Calculations on monoclinic Bi5K11O12 in Cm, #8 with r²SCAN+rVV10 yield a volume of 21 Å³/atom.

With r²SCAN+U, we obtain for monoclinic Ca2CrO7V in Cm, #8 a net magnetic moment of 0.1 μB/atom.

Calculations on monoclinic Cl5F3Pd2 in Cm, #8 ((001)-plane biaxial strain: -3.6%) with DFT-HSE06 yield a calculated band gap of 1.2 eV.

With PBEsol+DMFT, we obtain for orthorhombic C4NbTaTi2 in Pmmm, #47 a largest lasting moment of a d shell in the paramagnet of 0.070 μB, a largest instantaneous moment of a d shell of 1.648 μB and a mass enhancement of the quasiparticles of 1.054.